DFT results

hexagonal SrPt3Ge2 (P6/mmm)
functional: DFT-r2SCAN
density: 12.11 g/cm³
cohesive energy: 5.14 eV/atom
states at Fermi level: 0.69 per eV per atom

Hf2Si (I4/mcm), on the lattice of Ta2Si
functional: DFT-PBEsol
mean distance to the nearest neighbour: 2.599 Å
mean distance from the Hf site to its 15 nearest neighbours: 3.002 Å

hexagonal Ba2MgCl6 (P-62m)
functional: DFT-HSE06
computed least direct gap: 4.84 eV

tetragonal K2ZnGeO4 (I-4)
functional: DFT-r2SCAN
hole mass in the heaviest direction: 8.28 mₑ
holes' distance to the next band at their edge: 0.35 eV
electrons' least distance to the next band, among the states near their edge: 3.62 eV
holes' least distance to the next band, among the states near their edge: 0.27 eV

orthorhombic LiCaSb (Pnma)
functional: HSE06+D3
computed band gap: 0.97 eV

rhombohedral Hg3B2O6 (R-3c), freestanding sheet, number of layers: 2
functional: DFT (LDA)
cleavage energy: 0.86 J/m2

monoclinic ordered Mg0.5Zn0.5MoO4 (C2/m), window: 700 1400
functional: DFT-r2SCAN
strongest Raman line between 700 and 1400 cm⁻¹: 963 cm⁻¹
scattering efficiency of the strongest Raman line between 700 and 1400 cm⁻¹: 165.3 10⁻⁹ per cm and steradian
scattering efficiency of all the Raman lines between 700 and 1400 cm⁻¹, longitudinal ones aside: 452.9 10⁻⁹ per cm and steradian
share of the strongest Raman line between 700 and 1400 cm⁻¹ in the spectrum's area: 20 %
highest vibration at Γ, without the longitudinal shift: 987 cm⁻¹

trigonal Li7NS2 (P-3m1)
functional: DFT-PBE
volume: 13.0 Å³/atom